First-principles data

1. Bi$_{2}$Sc$_{3}$Se (#71): r2SCAN+SOC ΔE$_{f}$ -1.13 eV per atom
2. Hf3Mo2Se9Te (P3m1): r2SCAN (remark: doubtful: it includes the strain energy of another functional's geometry) ΔE$_{f}$ -1.03 eV per atom
3. PtMnS$_{4}$ (#12): r2SCAN+rVV10 ΔE$_{f}$ -0.59 eV per atom
4. CuYBaSi$_{3}$ (#69): r2SCAN ΔE$_{f}$ -0.54 eV per atom
5. AlNb$_{2}$ (#140): PET-MAD-S 1.6 (machine-learned potential) ΔE$_{f}$ -0.23 eV per atom
6. Bi$_{2}$Ba (#63): BEEF-vdW ΔE$_{f}$ -0.64 eV per atom
7. Ba2InTaO6 (Fm-3m): r2SCAN ΔE$_{f}$ -2.98 eV per atom
8. HgMg$_{3}$O$_{4}$ (#65): r2SCAN ΔE$_{f}$ -2.20 eV per atom
9. Na2CaLuF8 (I-4m2): r2SCAN ΔE$_{f}$ -3.48 eV per atom
10. La5Bi4Se (Immm): r2SCAN+rVV10 ΔE$_{f}$ -1.49 eV per atom
11. Ga$_{4}$AlAu$_{3}$Sr$_{2}$ (#115): SevenNet-l3i5 (machine-learned potential) ΔE$_{f}$ -0.58 eV per atom
12. ScRu2 (Fd-3m): vdW-DF-cx ΔE$_{f}$ -0.31 eV per atom
13. Ga$_{4}$Ni (#152): BEEF-vdW (remark: doubtful: it includes the strain energy of another functional's geometry) ΔE$_{f}$ -0.12 eV per atom
14. NiAs-type beryllium telluride: r2SCAN ΔE$_{f}$ 0.10 eV per atom
15. Fe15O16 (P-1): r2SCAN+U+rVV10 ΔE$_{f}$ -1.47 eV per atom
16. GaAl$_{3}$As$_{3}$Bi (#25): PET-MAD-S 1.6 (machine-learned potential) ΔE$_{f}$ -0.38 eV per atom